## Tl3Pu2Br8 in C2/m
r²SCAN+U results
magnetic moment: 0.85 Bohr magnetons per atom